formula; symmetry; theory; result
tetragonal La2Pt4AgAl3; P-4m2, tetragonal; r2SCAN meta-GGA; "permittivity at 633 nm (ε1) -5.6; permittivity at 633 nm (ε2) 14"
rhombohedral Y8NiSe3S4; R-3m, rhombohedral; r2SCAN meta-GGA; "absorption of a small sphere in water (400 to 700 nm) 28 μm²/μm³; absorption of a small sphere in water (700 to 1350 nm) 12 μm²/μm³"